Al2 B1 Ca2 Ru2 in #139 by r²SCAN → E$_{form}$ -0.5 eV atom⁻¹
Au1 Ni1 V6 in #200 by r²SCAN → E$_{form}$ -0.1 eV atom⁻¹
In2 Te6 Zn3 in #5 by r²SCAN+rVV10 → E$_{form}$ -0.5 eV atom⁻¹
Pb1 Sc2 Se1 Te3 in #62 by r²SCAN → E$_{form}$ -1.2 eV atom⁻¹